Cs₃BS₃ (P2₁/c, No. 14) / r²SCAN / cell volume V (Z = 4): 954.2 Å³
RbK₃Na₂I₆ (rubidium potassium sodium iodide) (C2/m, No. 12) / r2SCAN+rVV10 / conventional cell volume (24 atoms): 973.0 Å³ / volume per atom: 40.54 Å³
HfScBiBaS₆ (Pc, No. 7) / HSEsol / unit cell volume (Z = 2): 461.0 Å³
PbCu₂O₂ (lead copper oxide) (C2/c, No. 15) / optB88-vdW / unit cell volume (Z = 4): 309.6 Å³
Cs₂RbCl₃ (cesium rubidium chloride) (I4/mmm, No. 139) / SevenNet-l3i5 (machine-learned potential) / unit cell volume (Z = 2): 510.2 Å³
KZnAs (potassium zinc arsenide) (P6₃/mmc, No. 194) / MACE-MPA-0 (machine-learned potential) / conventional cell volume: 166.7 Å³ / number of atoms in the cell: 6
trigonal Ti₂C (R-3m, No. 166) / PBE / unit-cell volume (hexagonal axes, Z = 3): 119.2 Å³
cubic BAs (F-43m) / GFN1-xTB (tight binding) / volume of the unit cell (Z = 4): 104.5 Å³
In-Sn-Pb compound In₄SnPb₃ (C222, No. 21) / MACE-MPA-0 (machine-learned potential) / cell volume: 467.2 Å³ / number of atoms in the cell: 16
ScInN₂ (scandium indium nitride) (P3m1, No. 156) / PET-OMat-S+D3(BJ) (machine-learned potential) / cell volume: 143.5 Å³ / number of formula units Z: 3
In (Cmcm, No. 63) / r2SCAN+rVV10 / unit cell volume (40 atoms): 1058 Å³
SiGe (R-3m) / PBE / volume of the conventional unit cell (hexagonal axes): 263.6 Å³ / number of formula units Z: 6
Ca₂SeF₂ (I4/mmm, No. 139) / ωB97X / cell volume V: 178.7 Å³ / number of formula units Z: 2 / volume per atom: 17.87 Å³
RbBaAs (rubidium barium arsenide) (P4/nmm, No. 129) / PET-OMat-S+D3(BJ) (machine-learned potential) / unit cell volume: 257.8 Å³ / number of atoms in the cell: 6
Zr5RuSb3 (P63/mcm) / r²SCAN / unit cell volume (Z = 2): 384.3 Å³
Ir-Ga compound IrGa₃ (P6₃/mmc, No. 194) / r²SCAN / conventional cell volume (8 atoms): 126.9 Å³